Computed values

crystal, space group, functional, conduction spin splitting coefficient α [eV Å]
ordered BaHf0.5Ti0.5S3, #225, r²SCAN+SOC, 0.00